formula; symmetry; case; method; DOS near EF (about ±0.4 eV) [states/eV per atom]
tetragonal Pt3Al; P4/mbm; -; MS-PBEl; 0.519
rhombohedral Ag1 Ba2 Cu1; R3m; neutral vacant Ag site, 28-atom cell; DFT (PBEsol); 0.796